Simulation summary

At the r²SCAN+rVV10 level, CuBe2AlTe4 (Pmn21) shows a cell volume V of 394.7 Å³ and a number of atoms in the cell of 16.
According to LDA, GeSi$_{2}$C$_{2}$Sn (I$\bar{4}$m2) has a unit cell volume of 181.7 Å³ and a number of formula units Z of 2.
According to MACE-MPA-0 (machine-learned potential), MnCo$_{6}$Pt (P4/mmm) has a conventional cell volume of 94.27 Å³, a number of formula units Z of 1 and a volume per atom of 11.78 Å³.
According to HSE06, Na$_{3}$TlPd$_{10}$Se$_{12}$ (Amm2) has a unit cell volume (Z = 2) of 1248 Å³.